rhombohedral PON (R-3) was studied in a learned potential, quasi-harmonic to first order, at constant pressure, without any electrons' part, on a structure that the potential relaxed and DFT didn't, where its constant-pressure heat capacity at 300 K from a machine-learning potential equals 40.8 J/(mol K).
Within r2SCAN, Cu₃Sn with platinum occupying 6 out of 30 copper sites and aluminum occupying 2 out of 10 tin sites (remark: it fails the test of stability) is found to have a relative formation volume of -8.20 %, a heat of formation of -0.189 eV/atom and a formation energy relative to competing phases of 0.079 eV/atom.
tetragonal Sr₂RhIr₃As₄ (P-4m2) was studied in r2SCAN, where its E_hull equals 43 meV/atom, its cohesive energy per atom equals 4.91 eV per atom, its DOS at EF equals 0.42 per eV per atom, its Sommerfeld constant without mass enhancement equals 10.0 mJ/(mol K²), its crystallographic density Dx equals 10.19 g/cm3 and its ΔEf with SOC equals -0.715 eV per atom.
Within r2SCAN, Ni₁₃In₉ is found to have a relative formation volume of -14.6 %, a heat of formation of -268 kJ/mol, a formation energy relative to competing phases of 119 kJ/mol, a Young's modulus of elasticity of 142 GPa, a B of 141 GPa and a modulus of rigidity (G) of 53 GPa.
monoclinic ZnMnP₂O₇ (P2₁/c) was studied in r2SCAN+U, where its entropy of lattice vibrations at 50 K equals 11 J/(mol K), its entropy of lattice vibrations at 100 K equals 46 J/(mol K), its entropy of lattice vibrations at 200 K equals 122 J/(mol K), its entropy of lattice vibrations at 298 K equals 187 J/(mol K), its entropy of lattice vibrations at 600 K equals 336 J/(mol K) and its entropy of lattice vibrations at 1000 K equals 463 J/(mol K).
orthorhombic Ta₂AgZn (Cmm2) was studied in r2SCAN, where its E_hull equals 126 meV/atom, its cohesive energy per atom equals 5.01 eV per atom, its DOS at EF equals 0.58 per eV per atom, its Sommerfeld constant without mass enhancement equals 5.48 mJ/(mol K²), its crystallographic density Dx equals 13.22 g/cm3 and its ΔEf with SOC equals 0.050 eV per atom.
Within PBEsol+DMFT, MgCoGa (I4mm) is found to have an electronic heat capacity coefficient of 15.675 mJ/(mol K²).
rhombohedral Ti₂Cr₃Si (R-3m) was studied in r2SCAN, where its E_hull equals 168 meV/atom, its cohesive energy per atom equals 4.27 eV per atom, its DOS at EF equals 0.94 per eV per atom, its Sommerfeld constant without mass enhancement equals 13.32 mJ/(mol K²) and its crystallographic density Dx equals 5.86 g/cm3.